DFT results

ordered AgIn0.5Ga0.5Te2 (I-4), at 300 K by r²SCAN+rVV10 => lattice thermal conductivity (κ_l) along [100] 1.5 W/m·K, lattice thermal conductivity along [010] 1.5 W/m·K, lattice thermal conductivity along [001] 1.4 W/m·K
SiTe (Cmc21), at 300 K by r²SCAN+rVV10 => lattice thermal conductivity (κ_l) along [100] 13 W/m·K, lattice thermal conductivity along [010] 1.6 W/m·K, lattice thermal conductivity along [001] 14 W/m·K